{"compound": "MgCdSc8Zr2", "space_group": "I4/mmm", "system": "-0.8% biaxial strain in the (110) plane", "method": "DFT (PBEsol)", "near-Fermi-level density of states (DOS, window half-width ≈ 0.4 eV) [states/eV per atom]": 1.386, "strain energy per atom [meV/atom]": 1.191, "avg. in-plane stress (+ = tension) [GPa]": -1.065}
{"compound": "AgAu7In2Sn2", "space_group": "#139", "method": "r2SCAN meta-GGA", "CIELAB lightness L*": 92, "a* (CIELAB colour)": -2, "yellowness (b*)": 6, "chroma C*": 6}